crystal	space group	method	result
GaInSbAs	Pmm2, no. 25	PET-OMat-S (machine-learned potential)	unit-cell volume 119.4 Å³; number of formula units Z 1; volume per atom 29.86 Å³
Zr2CN	P4/mmm	DFT (PBEsol)	unit-cell volume 48.99 Å³; number of formula units Z 1
InAgSr	Imm2, no. 44	vdW-DF-cx	unit-cell volume (12 atoms) 321.4 Å³
ZrGe2	P6_222, no. 180	MS1	unit-cell volume (Z = 3) 160.9 Å³; volume per atom 17.87 Å³
Mn3WO6	R3	DFT (r2SCAN)	unit-cell volume (hexagonal axes, 30 atoms) 339.0 Å³; volume per atom 11.30 Å³
Sr4Pd2Zn	Cm	DFT (r2SCAN)	unit-cell volume (Z = 4) 915.3 Å³
Zn2SeTe	P3m1, no. 156	DFT (PBE)	unit-cell volume 106.1 Å³; number of formula units Z 1
La15Ge9O	P6_3mc, no. 186	DFT (r2SCAN)	unit-cell volume (50 atoms) 1458 Å³
Ba4Si2Te5S3	P1, no. 1	DFT (r2SCAN)	unit-cell volume 498.7 Å³; number of atoms in the cell 14; volume per atom 35.62 Å³
LaNi2In4	Pnma	DFT (PBE)	unit-cell volume (Z = 4) 589.4 Å³; volume per atom 21.05 Å³
Mg2SiO4	I-42d, no. 122	DFT (PBE)	unit-cell volume 324.1 Å³; number of atoms in the cell 28; volume per atom 11.57 Å³
Al2Ga3In2Sb7	R3m, no. 160	DFT (PBEsol)	unit-cell volume (hexagonal axes, 42 atoms) 1275 Å³
AuPdLaCa	F-43m, no. 216	hybrid DFT (HSE06)	unit-cell volume 393.9 Å³; number of atoms in the cell 16; volume per atom 24.62 Å³
TaAlO4	I4_1md, no. 109	MACE-MPA-0 (machine-learned potential)	unit-cell volume 255.0 Å³; number of formula units Z 4
PtPdSrH3	I4mm, no. 107	DFT (r2SCAN)	unit-cell volume (Z = 2) 142.4 Å³; volume per atom 11.87 Å³
PdAs2	Pa-3	DFT (PBEsol)	unit-cell volume 215.8 Å³; number of formula units Z 4